First-principles data

[DFT-LDA] ZrSeHI, two-dimensional crystal, double layer, interlayer rotation 180°, Se at the I top site: binding energy per unit area between the two layers = 0.095 J/m2